{"compound": "Hf₂MnPt", "space_group": "P4/mmm", "method": "r2SCAN", "real part of the dielectric function at 633 nm": -4.0, "imaginary part of the dielectric function at 633 nm": 15}
{"compound": "TiRuP", "space_group": "P-62m", "method": "r2SCAN", "real part of the dielectric function at 633 nm": 10, "imaginary part of the dielectric function at 633 nm": 27}